Simulation summary

r²SCAN+U run on TlTi2F7 [Cmmm] finished: enthalpy of formation = -3.35 eV per atom
r²SCAN+rVV10 run on Sr3Nb2CS4 [No. 15] finished: enthalpy of formation = -1.81 eV per atom
optPBE-vdW run on SrMgAu2Al2 intermetallic [No. 164] finished: enthalpy of formation = -0.63 eV per atom
DFT-r2SCAN run on Sc3HfAg2 [P4/mmm] finished: enthalpy of formation = -0.15 eV per atom
DFT (LDA) run on cesium silver titanium selenide (Cs2Ag2TiSe4) [No. 21] (remark: doubtful: it includes the strain energy of another functional's geometry) finished: enthalpy of formation = -0.93 eV per atom
DFT-PBEsol run on lutetium scandium nitride (LuScN2) [No. 156] finished: enthalpy of formation = -1.98 eV per atom
DFT-r2SCAN run on Pd4Cu5Al [P-1] finished: enthalpy of formation = -0.31 eV per atom
SevenNet-l3i5 (machine-learned potential) run on Ru3As10P2 [No. 2] finished: enthalpy of formation = -0.25 eV per atom
DFT-r2SCAN run on Ba8Sb10O27 [No. 146] finished: enthalpy of formation = -2.08 eV per atom
PET-OMat-S (machine-learned potential) run on copper cobalt sulfide (CuCoS2) [No. 11] finished: enthalpy of formation = -0.31 eV per atom
DFT-r2SCAN run on CsMoHP2O9 [P21/c] finished: enthalpy of formation = -2.20 eV per atom
r²SCAN+U run on K2Fe(SeO3)2 [No. 166] finished: enthalpy of formation = -1.50 eV per atom